Calculated properties

At the r2SCAN+U level, Pb2MgPuO6 in P2_1/c shows a field gradient Vzz (Pb) of -13.5 ×10²¹ V/m², a field gradient's asymmetry (Pb) of 0.79, a field gradient Vzz (Mg) of 1.13 ×10²¹ V/m², a field gradient's asymmetry (Mg) of 0.55, a quadrupole coupling size (Mg) of 5.42 MHz and a highest NQR line (Mg) of 1.54 MHz. At the r2SCAN meta-GGA level, Ba3CaPt in P4_1 shows a mean Bader basin volume (Ba) of 46.2 Å³, a mean Bader basin volume (Ca) of 65.3 Å³ and a mean Bader basin volume (Pt) of 52.0 Å³. According to r2SCAN meta-GGA, In5Al in I4/mcm has a unscreened plasma energy of free electrons of 7.19 eV, a least unscreened plasma energy over polarisations of 6.69 eV, a lowest plasmon of 11.37 eV, a plasmonic quality −ε1/ε2 at 633 nm of 1.8, a sunlight absorbed by an opaque piece of 13 % and a daylight through a 10 nm film of 13 %. According to HSE06 hybrid DFT, a Sr4ZrTi3O12(100) slab in P4/mmm (ZrTi3O8-terminated, with Sr4O4 beneath, from the bulk band edges) has a surface ionization energy of 7.1 eV.